Simulation summary

DFT-r2SCAN run on CaZnHf2N4 (Pm) finished: density ρ = 8.67 g/cm³, ΔE vs. competing phases = 79 meV atom⁻¹, cohesive energy Ec = 5.85 eV per atom
DFT-r2SCAN run on Cs3RbCd2F9 (P-3m1) finished: Vzz at the Rb nucleus = -4.57 ×10²¹ V/m², EFG asymmetry (Rb) = 0.00, abs(CQ) for Rb = 14.7 MHz, highest ν_NQR(Rb) = 7.37 MHz, Vzz at the Cd nucleus = 1.59 ×10²¹ V/m², EFG asymmetry (Cd) = 0.00
DFT-r2SCAN run on MgHfNi4 (F-43m) finished: DOS(EF) (with SOC) = 0.66 per eV per atom, cohesive energy with SOC = 4.71 eV per atom
DFT-r2SCAN run on CdSnIrO6 (P312), temperature: 300 (remark: without scattering by spins) finished: lattice thermal conductivity along the most conductive direction at 300 K (BTE, r2SCAN) = 7.45 W/m-K, average lattice thermal conductivity κL at 300 K without isotope scattering (Boltzmann transport equation, r2SCAN) = 6.46 W/m-K, lattice thermal conductivity along the a axis at 300 K from the Boltzmann transport equation with r2SCAN = 7.45 W/m-K, b-axis lattice thermal conductivity at 300 K from the Boltzmann transport equation with r2SCAN = 7.45 W/m-K, κph ∥ c (300 K, BTE, r2SCAN) = 4.25 W/m-K
DFT-r2SCAN run on BaRu2Xe5F22 (Fmmm) finished: Curie–Weiss θ = -0.62 K
r²SCAN+rVV10 with HSE06 band edges run on germanium(II) sulfide (P21/m), gallium-for-germanium substitution (remark: The perfect crystal gains by a distortion that a defect or a carrier set off in another calculation, so it is probably unstable at 0 K, and these numbers are for the undistorted form) finished: acceptor ionization energy (0/-1) = 0.05 eV, (0/-1) acceptor level below the conduction band = 0.42 eV
DFT-r2SCAN run on Y3CuGe2 (Pnma) finished: resistivity–mean free path product along the worst axis = 86.6 ×10⁻¹⁶ Ω m²
DFT-HSE06 run on Cr4InTe8 (F-43m), uudd state finished: largest local magnetic moment (spin contribution) = 3.178 μ_B
DFT-r2SCAN run on Sc5Pd4Ga (P4/mmm) finished: wavelength of the dip in R(λ) = 420 nm, reflectance at the dip minimum = 27 %
DFT-r2SCAN run on Ba6PdAu (R-3) finished: ωp = 1.79 eV, vF,rms = 2.96 ×10⁵ m/s, ρ0 × λ = 48.2 ×10⁻¹⁶ Ω m², minimum plasma frequency = 1.56 eV, ħω_p (max) = 2.19 eV, resistivity–mean free path product along the best axis = 33.3 ×10⁻¹⁶ Ω m²
MS-PBEl run on Pb5SiC4 (R3m) (remark: doubtful: it includes the strain energy of another functional's geometry) finished: formation energy = 0.82 eV per atom
DFT-r2SCAN run on caesium monofluorophosphate (Pnma) finished: E_above_hull = 0.0 meV atom⁻¹, cohesive energy Ec = 4.63 eV per atom, density ρ = 4.12 g/cm³
DFT-r2SCAN run on FePd5 (R32) finished: magnetization = 0.66 T, spin polarization at EF = -56 %
rVV10 run on C11H12FIN4O3 (P1) (remark: doubtful: the cell isn't fully relaxed) finished: orientationally averaged effective hole mass (harmonic average) = 2.321 m0
DFT-r2SCAN run on CaAlON (P3m1) finished: magnetic moment per atom = 0.00 μB/atom
TASK run on LaRu2SiP (I4mm), cell parameters taken from SrRu2SiP finished: electronic density of states near the Fermi level (within about 0.2 eV) = 0.400 states/eV per atom